r2SCAN predicts that AlCrSi$_2$ in P4$_2$/mnm has a unit cell volume of 237.3 Å³, a number of atoms in the cell of 16 and a volume per atom of 14.83 Å³. r2SCAN gives kesterite copper zinc germanium selenide a unit cell volume (16 atoms) of 348.3 Å³ and a volume per atom of 21.77 Å³.